First-principles data

LaMg₄Pt [Pmma] / r2SCAN meta-GGA (remark: metallic, and in good metals electrons carry most of the heat) / Pugh's ratio B/G: 2.04 / vl: 4.11 km s⁻¹ / transverse acoustic velocity: 2.23 km s⁻¹ / Debye sound velocity vD: 2.49 km s⁻¹ / Debye temperature: 258 K / κph,min: 0.58 W m⁻¹ K⁻¹
Pt9ZnIn2 [P4/mmm] / r2SCAN meta-GGA (remark: metallic, and in good metals electrons carry most of the heat) / Pugh's ratio B/G: 3.22 / vl: 4.19 km s⁻¹ / transverse acoustic velocity: 1.97 km s⁻¹ / Debye sound velocity vD: 2.21 km s⁻¹ / Debye temperature: 263 K / κph,min: 0.72 W m⁻¹ K⁻¹
Fe4AlGe [Pmc21] / r2SCAN meta-GGA (remark: metallic, and in good metals electrons carry most of the heat) / Pugh's ratio B/G: 2.25 / vl: 5.75 km s⁻¹ / transverse acoustic velocity: 3.04 km s⁻¹ / Debye sound velocity vD: 3.40 km s⁻¹ / Debye temperature: 437 K / κph,min: 1.2 W m⁻¹ K⁻¹
SrYAgF₆ [P3̄1c] / r2SCAN meta-GGA / Pugh's ratio B/G: 3.69 / vl: 4.14 km s⁻¹ / transverse acoustic velocity: 1.85 km s⁻¹ / Debye sound velocity vD: 2.08 km s⁻¹ / Debye temperature: 239 K / κph,min: 0.64 W m⁻¹ K⁻¹
CrFe₄Pt [F4̄3m] / r2SCAN meta-GGA (remark: metallic, and in good metals electrons carry most of the heat) / Pugh's ratio B/G: 1.68 / vl: 5.37 km s⁻¹ / transverse acoustic velocity: 3.09 km s⁻¹ / Debye sound velocity vD: 3.43 km s⁻¹ / Debye temperature: 436 K / κph,min: 1.2 W m⁻¹ K⁻¹
Ba3Zr2S7 [I4/mmm] / r2SCAN+rVV10 / Pugh's ratio B/G: 1.94 / vl: 5.16 km s⁻¹ / transverse acoustic velocity: 2.85 km s⁻¹ / Debye sound velocity vD: 3.17 km s⁻¹ / Debye temperature: 317 K / κph,min: 0.68 W m⁻¹ K⁻¹
Sr₂Pt₂O₇ [Fd3̄m] / r2SCAN meta-GGA (remark: metallic, and in good metals electrons carry most of the heat) / Pugh's ratio B/G: 2.26 / vl: 5.66 km s⁻¹ / transverse acoustic velocity: 2.99 km s⁻¹ / Debye sound velocity vD: 3.34 km s⁻¹ / Debye temperature: 422 K / κph,min: 1.2 W m⁻¹ K⁻¹
Sr₆Bi₂PN [P2₁/c] / r2SCAN+rVV10 / Pugh's ratio B/G: 1.70 / vl: 3.78 km s⁻¹ / transverse acoustic velocity: 2.17 km s⁻¹ / Debye sound velocity vD: 2.41 km s⁻¹ / Debye temperature: 225 K / κph,min: 0.44 W m⁻¹ K⁻¹
La₃Ga₂ [C2/c] / r2SCAN meta-GGA (remark: metallic, and in good metals electrons carry most of the heat) / Pugh's ratio B/G: 2.23 / vl: 3.46 km s⁻¹ / transverse acoustic velocity: 1.83 km s⁻¹ / Debye sound velocity vD: 2.05 km s⁻¹ / Debye temperature: 200 K / κph,min: 0.43 W m⁻¹ K⁻¹
Sc₂V₂Ge₂C [I4/mmm] / r2SCAN meta-GGA (remark: metallic, and in good metals electrons carry most of the heat) / Pugh's ratio B/G: 1.46 / vl: 6.64 km s⁻¹ / transverse acoustic velocity: 3.97 km s⁻¹ / Debye sound velocity vD: 4.39 km s⁻¹ / Debye temperature: 521 K / κph,min: 1.3 W m⁻¹ K⁻¹
Sn₂P₂Se₆ (tin hexaselenohypodiphosphate) [Pc] / r2SCAN+rVV10 / Pugh's ratio B/G: 1.59 / vl: 2.85 km s⁻¹ / transverse acoustic velocity: 1.67 km s⁻¹ / Debye sound velocity vD: 1.85 km s⁻¹ / Debye temperature: 185 K / κph,min: 0.39 W m⁻¹ K⁻¹
Y₃Pt₂AgIn₃ [P6̄2m] / r2SCAN meta-GGA (remark: metallic, and in good metals electrons carry most of the heat) / Pugh's ratio B/G: 2.16 / vl: 4.14 km s⁻¹ / transverse acoustic velocity: 2.21 km s⁻¹ / Debye sound velocity vD: 2.47 km s⁻¹ / Debye temperature: 263 K / κph,min: 0.61 W m⁻¹ K⁻¹